Simulation summary

Calculations on GeS2 (Pna21) with DFT (r2SCAN) yield a unit-cell volume of 287.6 Å³ and a number of formula units Z of 4.